DFT results

| Crystal | Symmetry | Case | Theory | Lattice vibrational contribution to the entropy at room temperature within SCPH on a PBEsol-corrected potential [J/(mol K)] | σ^A (300 K, no ZPM, SCPH, PBEsol-corrected MLIP) |
|---|---|---|---|---|---|
| Ag2Br6Cd4I18Mg7 | No. 149 | temperature: 300 | self-consistent phonons (a learned potential corrected by PBEsol, on DFT's structure as the potential relaxed it when warm) | 1758 | 0.39 |